Na₂ThSb₂ (P3̄m1) / DD-r²SCANH / calculated band gap E_g 1.5 eV
BiSc₃Te₂ (Immm) / r²SCAN+rVV10 / shear elastic modulus 37 GPa / E-modulus 93 GPa